r2SCAN run on orthorhombic CuAsSe [Pnma] finished: solar-weighted absorptance of an optically thick sample = 62 %, fraction of daylight transmitted by a 10-nm-thick film = 34 %, spectral width of the indefinite-permittivity range = 0.00 eV, mean ε2 over 800–2500 nm (interband only, no Drude term) = 9.6